cubic KTmPt4 (F-43m, #216) was studied in r²SCAN (remark: 4f moments left out), where its magnetic moment per formula unit equals 0.00 μB.
Li17MnN6 (Pmmm) was studied in r²SCAN, where its total spin moment equals 0.00 μB/formula unit.
Na2MnGe2O6 (Fdd2) was studied in r²SCAN (remark: another spin order may be lower), where its net magnetic moment per f.u. equals 4.99 Bohr magnetons.
Within HSE, monoclinic TiSi11N16 (Pm, #6) is found to have a total spin moment of 0.00 μB per formula unit.
Within r²SCAN, tetragonal Mn3TiN4 (P4/mmm, #123) (remark: the magnetic order is undecided) is found to have a total spin moment per formula unit of 0.00 μB.
Within r²SCAN, trigonal Zr2CH (P3m1, #156) is found to have a net magnetic moment of 0.6 μB/formula unit.
Within GGA-PBEsol, Pd3Si (I4/mcm) is found to have a total spin moment of 0.00 μB per formula unit.
Within r²SCAN, rhombohedral BaAuAl2 (R-3m, #166) is found to have a total magnetic moment of 0.83 μB/formula unit.
GaS2 (P-1) was studied in r²SCAN+rVV10, where its total magnetic moment equals 0.00 μB/formula unit.
Within r²SCAN, orthorhombic SrPd (Cmcm, #63) is found to have a total spin moment of 0.00 μB per formula unit.
tetragonal SrCuSn3 (I4mm, #107) was studied in r²SCAN, where its net moment per formula unit equals 0.00 μB.
Within r²SCAN, hexagonal Li2TaNbO4 (P-6m2, #187) is found to have a magnetic moment per formula unit of 0.00 μB.
Within r²SCAN, TiGeO3 (R-3) is found to have a net moment per formula unit of 0.00 μB.
monoclinic Ti3AlGa (Cm, #8) was studied in N12, where its magnetic moment equals 0.08 μB per formula unit.
HgBeSiS4 (I-4) was studied in r²SCAN+rVV10, where its magnetic moment equals 0.00 μB per formula unit.
orthorhombic Cs5GdTeSe3 (Pmn2_1, #31) was studied in GGA-PBE, where its total spin moment equals 7.0 μB per formula unit.
Within r²SCAN, KYbLuF6 (P-6) is found to have a net magnetic moment per f.u. of 0.00 Bohr magnetons.
MgC2O4 (P21/c) was studied in HSE, where its magnetic moment equals 0.00 μB/formula unit.
Within r²SCAN, tetragonal Pu2Pd2In (P4/mbm, #127) (remark: not the ground state) is found to have a net moment of 10.79 μB/formula unit.
Within HSE, cubic BSb is found to have a net magnetic moment per f.u. of 0.00 Bohr magnetons.
Within r²SCAN, orthorhombic Y2Zr3IrPt2 (Cmcm, #63) is found to have a net moment of 0.00 μB/formula unit.
rhombohedral CuMoF6 (R-3, #148) was studied in HSE (remark: doubtful; another spin order may be lower), where its magnetic moment equals 1.00 μB/formula unit.
orthorhombic TaNb3Ni2 (Fmm2, #42) was studied in r²SCAN, where its total magnetic moment equals 0.00 μB per formula unit.
orthorhombic Y2Si2O7 (Pnma, #62) was studied in r²SCAN, where its total spin moment per formula unit equals 0.00 μB.
Within r²SCAN+rVV10, tetragonal ReTc5Sn2As12 (P-42m, #111) is found to have a net moment of 0.00 μB/formula unit.
Within GGA-PBE, B20 MnSi (P213) is found to have a total magnetic moment of 0.91 μB/formula unit.
Within DFT-LDA, cubic FeSi (Fm-3m, #225) (remark: not the ground state) is found to have a net magnetic moment of 1.04 μB/formula unit.
monoclinic HfVO4 (P2/c, #13) was studied in r²SCAN (remark: the magnetic order is undecided), where its magnetic moment per formula unit equals 0.00 μB.
tetragonal CoCu8 (I4/mmm, #139) was studied in DFT-LDA (remark: other calculations of this phase find no net moment), where its magnetic moment equals 1.07 μB per formula unit.
Within r²SCAN+rVV10, rhombohedral (H3O)NO3 (R3, #146) is found to have a net moment per formula unit of 0.00 μB.
Within r²SCAN+rVV10, B2S2O9 (C2) is found to have a total spin moment per formula unit of 0.00 μB.
Within HISS, Pb2CrO4 (I4/mmm) (remark: another spin order may be lower) is found to have a total magnetic moment per formula unit of 2.00 μB.